monoclinic RbPCl6 [C2/m, No. 12] by HSE06 -> conventional cell volume (Z = 2) 494.9 Å³
stannite-type Cu2FeGeSe4 by r2SCAN -> conventional cell volume (Z = 2) 346.6 Å³
MoCo6Ga [P4/mmm] by SevenNet-l3i5 (machine-learned potential) -> conventional cell volume (Z = 1) 92.34 Å³
rhombohedral Co5Mo3 [R32, No. 155] by AM05 -> conventional cell volume (hexagonal axes) 288.2 Å³, number of formula units Z 3, volume per atom 12.01 Å³
tetragonal ZnPbBi2 [P4/mmm, No. 123] by PBEsol -> conventional cell volume 107.1 Å³, number of formula units Z 1
hexagonal Li2BaPb3 [P6/mmm, No. 191] by r2SCAN -> conventional cell volume 171.0 Å³, number of atoms in the cell 6
cubic Li6MgBr2Cl6 [Fm-3m, No. 225] by r2SCAN -> conventional cell volume (60 atoms) 1156 Å³
hexagonal Zr4AlC3 [P6_3/mmc, No. 194] by MACE-MPA-0 (machine-learned potential) -> conventional cell volume 244.3 Å³, number of atoms in the cell 16
cubic TaRuNiZn [F-43m, No. 216] by LDA -> conventional cell volume (16 atoms) 214.1 Å³
monoclinic CuGaBr4 [C2, No. 5] by SevenNet-0 (machine-learned potential) (remark: doubtful: it relaxed to a cell whose proportions differ from the given one's by over 8%) -> conventional cell volume (12 atoms) 397.8 Å³
hexagonal LuCo3B2 [P6/mmm, No. 191] by revPBE+D3 -> conventional cell volume 61.56 Å³, number of formula units Z 1
Ta2Pd [Fmmm] by PBEsol -> conventional cell volume (12 atoms) 197.2 Å³
tetragonal NbVRh2In [I4mm, No. 107] by r2SCAN -> conventional cell volume 158.5 Å³, number of atoms in the cell 10, volume per atom 15.85 Å³
EuHgPb [P63mc] by MACE-MPA-0 (machine-learned potential) -> conventional cell volume 181.8 Å³, number of atoms in the cell 6
tetragonal BaYS2F [P4/mmm, No. 123] by PBEsol -> conventional cell volume (5 atoms) 120.6 Å³
HfZr2TiO8 [I-4] by LDA -> conventional cell volume 253.7 Å³, number of formula units Z 2